Simulation summary

Cs2MgSe2 in #72 was studied in r2SCAN+rVV10, where its elastic stiffness constant C44 equals 0.6 GPa, its elastic stiffness constant C55 equals 10.1 GPa and its elastic stiffness constant C66 equals 3.2 GPa.